Calculated properties

| crystal | symmetry | system | method | remark | result |
|---|---|---|---|---|---|
| GaP3O9 | P21/c, #14 | (010) surface plane, O termination above PO | r²SCAN | - | shift of the outer O atoms toward the vacuum, relative to the slab midplane 0.15 Å |
| KSc(C2O4)2·2H2O | P6222, #180 | - | r²SCAN+rVV10 | - | ΔE(VB1–VB2) 0.00 eV |
| Sn5O2(PO4)2 | P-1 | - | r²SCAN+SOC | - | spin splitting of the valence band 0.00 meV; VB spin-splitting coefficient α 0.00 eV Å; conduction-electron spin splitting 0.00 meV; conduction band spin splitting parameter αc 0.00 eV Å |
| SnRh2Sr2 | C2/c, #15 | - | r²SCAN | - | real permittivity ε′ at 633 nm -2.7; imaginary relative permittivity (2nk) at 633 nm 19 |
| CrCuPbS3 | Cmcm, #63 | double counting: following, bands: r2scan, kelvin: 600, wavelength: 633 | r²SCAN+DMFT at 600 K with no U on the anions | - | R(633 nm) from DMFT 44 %; α(633 nm) from DMFT 28.2 per μm; threshold energy hν for an absorption coefficient of 5 per μm (insulator, DMFT) 1.1 eV; α_sol (200 nm insulator film, DMFT) 81 % |
| C12H8Br2N4Ni | Pnnm | - | r²SCAN+rVV10 | - | electron band mass 3.70 mₑ |
| LaVGeN | P4/nmm | - | r²SCAN | - | D_calc 6.796 g/cm^3; mean nearest-neighbour distance 2.211 Å; cell parameter a 3.797 Å; c 9.371 Å; average V-site bond length (4 nearest neighbors) 2.518 Å |
| Ni3PtV2 | P4/mmm, #123 | - | HSE | - | formation energy per atom -0.06 eV per atom |
| ZrTe3(10-1) [P21/m]/YInO3(11-20) [P63cm] interface | - | - | r²SCAN+rVV10 | - | minimum interfacial distance 2.01 Å; interface dipole potential 0.56 eV |
| ZnMg5O6 | C2/m, #12 | V_O, 8j, frac. coords. 0.25 0.17 0.25 | r²SCAN with HSE06 band edges | further charges may be stable | ZPL position for electron capture by a center of charge +2 2.97 eV; mean phonon energy of the q → q − 1 electron-capture transition with q = +2 62 meV |
| HgMgPbF6 | P-31c, #163 | - | r²SCAN | - | energy above the convex hull 55 meV per atom; E_coh 3.76 eV per atom; D_calc 6.44 g/cm^3; formation energy with SOC -2.568 eV per atom |
| CrAlCa2O5 | Ima2, #46 | - | r²SCAN | - | D_calc 3.76 g/cm^3; formation energy ΔEcp relative to the most competing phases 0 meV per atom; E_coh 5.90 eV per atom |
| La2NTe | Cccm | neutral Te vacancy, 32-atom cell, from the pure elements | HSE | doubtful: it includes the strain energy of another functional's geometry | E_form 3.64 eV |
| Cu4Zr3 | I4/mmm, #139 | - | r²SCAN | - | number of 4d electrons per zirconium atom in filled states 3.2; centroid of the occupied Zr 4d PDOS (EF = 0) -1.92 eV; number of 3d electrons per copper atom in filled states 9.7; centroid of the occupied Cu 3d PDOS (EF = 0) -3.43 eV |
| Ni2SrBaP2 | P-3m1, #164 | - | r²SCAN | - | magnitude of the Sr quadrupole coupling constant 37.7 MHz; frequency of the uppermost Sr NQR line 6.28 MHz; zz component of the P electric-field-gradient tensor in its principal axis system -1.28 ×10²¹ V/m²; ηQ(P) 0.00 |
| WGeSi | C2/c, #15 | - | GGA-PBEsol | - | frequency of the lowest Γ-point optical mode (negative values denote imaginary frequencies) 124.2 cm-1 |